## GaCl3 (C2/m)
r²SCAN results
energy required to separate the solid into free neutral atoms: 2.97 eV/atom
experiment: GaCl3 (phase not stated): cohesive energy 2.97 eV per atom (heats of formation)

## cerussite (PbCO3) (Pnma), on the r2SCAN structure
diffusion Monte Carlo results
energy required to separate the solid into free neutral atoms: 5.27 eV/atom
experiment: cohesive energy 2358.3 kJ/mol, or 4.8884 eV per atom (298.15 K, atomisation enthalpy at 298 K)